MS-B86bl run on Sc2Se (P63mc) finished: electronic density of states near the Fermi level (within about 0.2 eV) = 1.096 states/eV per atom
optB88-vdW run on Cs2Sc2Bi2S (#139) finished: electronic density of states near the Fermi level (within about 0.2 eV) = 0.301 states/eV per atom
HSE06 run on WC-type RuB, (10-10)-plane biaxial strain: +1% finished: electronic density of states near the Fermi level (within about 0.2 eV) = 0.202 states/eV per atom, ⟨vF⟩ = 8.710 10⁵ m/s, strain energy Es = 4.505 meV atom⁻¹, avg. in-plane stress (+ = tension) = 7.275 GPa
BEEF-vdW run on Fe2Pt2PdNi2 (C2/m), +1% uniaxial strain along [001] finished: electronic density of states near the Fermi level (within about 0.2 eV) = 0.847 states/eV per atom, spin polarization near the Fermi level = -60.89 %, maximum local spin moment = 2.881 μ_B
rSCAN run on V3Mo2Rh (#123) finished: electronic density of states near the Fermi level (within about 0.2 eV) = 0.764 states/eV per atom
HSE06 run on CaAuInGa (C2/m), at 1.5 GPa finished: electronic density of states near the Fermi level (within about 0.2 eV) = 0.241 states/eV per atom
PBEsol run on Mn4ZnGaC2 (P-6m2), (11-20) surface, 7.1 Å film finished: electronic density of states near the Fermi level (within about 0.2 eV) = 0.591 states/eV per atom, spin polarization near the Fermi level = -11.75 %, maximum local spin moment = 2.358 μ_B
HSE06 run on TiAlN (I-4m2) finished: electronic density of states near the Fermi level (within about 0.2 eV) = 0.418 states/eV per atom
HISS run on Ti2RhN (#166) finished: electronic density of states near the Fermi level (within about 0.2 eV) = 0.481 states/eV per atom, ⟨vF⟩ = 4.547 10⁵ m/s
PBEsol run on VPt4Si5 (P3m1), +2.4% biaxial strain in the (0001) plane finished: electronic density of states near the Fermi level (within about 0.2 eV) = 0.375 states/eV per atom, strain energy Es = 17.18 meV atom⁻¹, avg. in-plane stress (+ = tension) = 7.006 GPa
AM05 run on Mg6IrAg2 (#164), same cell size and shape as Mg6IrRh2 finished: electronic density of states near the Fermi level (within about 0.2 eV) = 0.346 states/eV per atom
r2SCAN run on Sc6In2N (#225), (111)-plane biaxial strain: -1.5% finished: electronic density of states near the Fermi level (within about 0.2 eV) = 0.971 states/eV per atom, strain energy Es = 5.760 meV atom⁻¹, avg. in-plane stress (+ = tension) = -2.997 GPa
PBEsol run on AuIn8Bi2, (100)-cut slab, with a thickness of about 8 Å, orientation given in the ordered crystal's own axes (remark: doubtful) finished: electronic density of states near the Fermi level (within about 0.2 eV) = 0.613 states/eV per atom
PBEsol+U run on CaCuO2 (P21/m), at 6 GPa finished: electronic density of states near the Fermi level (within about 0.2 eV) = 0.236 states/eV per atom
HSE06 run on In2SnSe (#31) finished: electronic density of states near the Fermi level (within about 0.2 eV) = 0.057 states/eV per atom
AM05 run on Ti6MoFe (#139) finished: electronic density of states near the Fermi level (within about 0.2 eV) = 1.390 states/eV per atom
LDA run on BaYSb (#129) finished: electronic density of states near the Fermi level (within about 0.2 eV) = 1.525 states/eV per atom
HSE03 run on Ti5Pd (Cmmm) finished: electronic density of states near the Fermi level (within about 0.2 eV) = 0.951 states/eV per atom
rMS-RPBEl run on L21 Fe2MnGa (#225) (remark: not the ground state) finished: electronic density of states near the Fermi level (within about 0.2 eV) = 1.391 states/eV per atom, ⟨vF⟩ = 1.717 10⁵ m/s, spin polarization near the Fermi level = -26.89 %, maximum local spin moment = 2.109 μ_B
r2SCAN run on Zr2Mo2C3N (#166) finished: electronic density of states near the Fermi level (within about 0.2 eV) = 0.362 states/eV per atom
SCAN run on PdSe (#166) finished: electronic density of states near the Fermi level (within about 0.2 eV) = 0.526 states/eV per atom, ⟨vF⟩ = 6.741 10⁵ m/s
LDA run on Ta8Sn (I4/mmm) finished: electronic density of states near the Fermi level (within about 0.2 eV) = 1.067 states/eV per atom
r2SCAN run on Ta2NbP (#63) finished: electronic density of states near the Fermi level (within about 0.2 eV) = 0.434 states/eV per atom
HSEsol run on Ru3Co3Ni (I4mm), -4.5% biaxial strain in the (001) plane finished: electronic density of states near the Fermi level (within about 0.2 eV) = 0.485 states/eV per atom, maximum local spin moment = 2.113 μ_B